{"formula": "tetragonal Ag2ZnGeTe4", "sg": "I-4, #82", "xc": "PET-OMAD-S (machine-learned potential)", "cell volume V (Z = 2) [Å³]": 476.7}
{"formula": "ZnZrPd2", "sg": "P63/mmc", "xc": "LDA", "cell volume V (8 atoms) [Å³]": 128.9}
{"formula": "tetragonal SrCu2O2", "sg": "I41/amd, #141", "xc": "r²SCAN", "cell volume V (20 atoms) [Å³]": 293.2}
{"formula": "monoclinic Na4Ag3Br8", "sg": "C2/m, #12", "xc": "r2SCAN+rVV10", "cell volume V [Å³]": 751.5, "number of atoms in the cell": 30, "volume per atom [Å³]": 25.05}